DFT results

PBEsol on HSE06 bands + SOC gives zinc blende CdTe (space group F4̄3m, no. 216) (-0.5% biaxial strain parallel to (001)) a directionally averaged electron mobility at 300 K of 1303 cm2/V·s, an average electron mobility μ_e parallel to the strain plane at 300 K of 1303 cm2/V·s, a μ_e at 300 K (⊥ strained plane) of 1303 cm2/V·s, an orientation-averaged mobility of holes at 300 K of 104.5 cm2/V·s, a mean μ_p within the strained plane at T = 300 K of 107.5 cm2/V·s and a 300 K hole mobility in the direction normal to the strained plane of 98.39 cm2/V·s. Experimentally, unstrained CdTe (zinc blende, F-43m) has an electron mobility of 1000 cm²/(V s) (approximate). Experimentally, unstrained CdTe (zincblende, F-43m) has a hole mobility of 104 cm²/(V s).